Calculated properties

Task: estimate the r²SCAN result for blue gold (In$_{2}$Au) (under biaxial strain of +3% in the (111) plane, other dimensions fixed) (remark: doubtful).
Answer: energy difference ΔE with respect to the unstrained lattice 17.22 meV atom⁻¹